Simulation summary

We ran r2SCAN+rVV10 on FrIBr6 (space group C2/m) and found that its unit cell volume (16 atoms) is 630.2 Å³.

We ran MACE-MPA-0 (machine-learned potential) on NbO<sub>2</sub> (space group C2/m) and found that its unit cell volume is 337.1 Å³, its number of atoms in the cell is 24 and its volume per atom is 14.04 Å³.

When YTaBr<sub>7</sub>Cl (space group P1) is calculated with SevenNet-l3i5+D3(BJ) (machine-learned potential), the unit cell volume is 320.7 Å³ and the number of formula units Z is 1.

When LiI (space group Fm-3m) is calculated with PET-MAD-S 1.6 (machine-learned potential), the unit cell volume (8 atoms) is 214.7 Å³ and the volume per atom is 26.84 Å³.

We ran vdW-DF-cx on ThOTe (space group P4/nmm) and found that its unit cell volume (6 atoms) is 127.4 Å³.

When Tl<sub>2</sub>MoCl<sub>6</sub> (space group Fm-3m) is calculated with PET-OMat-S (machine-learned potential), the unit cell volume is 1027 Å³ and the number of formula units Z is 4.

When Tl2Te (space group C2/c) is calculated with LDA, the unit cell volume is 4010 Å³ and the number of atoms in the cell is 132.

When La6SnTe7 (space group R3) is calculated with r2SCAN+rVV10, the unit cell volume (hexagonal axes) is 1355 Å³ and the number of atoms in the cell is 42.

We ran r2SCAN+rVV10 on Co2Pd2Ni5 (space group C2/m) and found that its unit cell volume (Z = 2) is 207.2 Å³ and its volume per atom is 11.51 Å³.

When BaLaHf2N4 (space group P4/nmm) is calculated with r2SCAN, the unit cell volume is 274.9 Å³ and the number of formula units Z is 2.

We ran LDA on SnGeS<sub>2</sub> (space group Pm) and found that its unit cell volume is 85.80 Å³ and its number of formula units Z is 1.

We ran r2SCAN+rVV10 on ordered Sn<sub>0.125</sub>Ge<sub>0.5</sub>Si<sub>0.375</sub> (space group P-43m) and found that its unit cell volume is 182.2 Å³ and its number of atoms in the cell is 8.

We ran r2SCAN on cubic MgO<sub>2</sub> and found that its unit cell volume is 112.4 Å³, its number of formula units Z is 4 and its volume per atom is 9.366 Å³.

We ran MACE-MPA-0 (machine-learned potential) on Ti2CoIr3 (space group Pmn21) and found that its unit cell volume (12 atoms) is 169.7 Å³ and its volume per atom is 14.14 Å³.

We ran PBEsol on Mg<sub>3</sub>Hg<sub>3</sub>Se<sub>5</sub>Te (space group P3m1) and found that its unit cell volume (Z = 1) is 341.0 Å³.

We ran r2SCAN on Gd<sub>2</sub>HfOs<sub>6</sub> (space group R-3m) and found that its unit cell volume (hexagonal axes) is 947.7 Å³ and its number of formula units Z is 6.

We ran r2SCAN+rVV10 on ScMg<sub>3</sub> (space group P6<sub>3</sub>/mmc) and found that its unit cell volume (Z = 2) is 181.4 Å³.

We ran HSE06 on SrAu<sub>2</sub>PdGe (space group Imm2) and found that its unit cell volume is 212.8 Å³ and its number of atoms in the cell is 10.

When K<sub>2</sub>PaNpN<sub>4</sub> (space group P2/m) is calculated with r2SCAN, the unit cell volume is 140.8 Å³ and the number of atoms in the cell is 8.

We ran r2SCAN+D3(BJ) on NbMo<sub>8</sub> (space group I4/mmm) and found that its unit cell volume (18 atoms) is 281.9 Å³.

We ran PET-OMAD-S (machine-learned potential) on Sn<sub>6</sub>SSe<sub>3</sub>Te<sub>2</sub> (space group P3m1) and found that its unit cell volume (Z = 1) is 327.5 Å³ and its volume per atom is 27.30 Å³.

We ran r2SCAN on CaTi<sub>4</sub>SiN<sub>3</sub> (space group Cmcm) and found that its unit cell volume (Z = 4) is 489.2 Å³ and its volume per atom is 13.59 Å³.

We ran SevenNet-l3i5 (machine-learned potential) on Sn2Ge4Te3Se3 (space group Cm) and found that its unit cell volume (Z = 2) is 671.8 Å³ and its volume per atom is 27.99 Å³.

We ran r2SCAN on Ge<sub>3</sub>N<sub>4</sub> (space group P-6) and found that its unit cell volume is 184.0 Å³ and its number of formula units Z is 2.